First-principles data

MoIBr$_3$ in C2/m | r2SCAN+U+rVV10 | calculated bandgap energy 0.00 eV